First-principles data

Task: estimate the r²SCAN result for cubic Ti₃Pt in #223.
Answer: unit cell volume 126.7 Å³, number of formula units Z 2 and volume per atom 15.83 Å³

Q: What does GAM give for orthorhombic InGa₂N₃ in #44?
A: The unit cell volume (12 atoms) is 161.8 Å³.

Q: What does PET-OMat-S (machine-learned potential) give for tetragonal Ba₃SnTi₂O₉ in #123?
A: The unit-cell volume is 204.8 Å³, the number of atoms in the cell is 15 and the volume per atom is 13.65 Å³.

Q: What does GGA-PBE give for 2H-AlN?
A: The unit cell volume is 42.68 Å³ and the number of formula units Z is 2.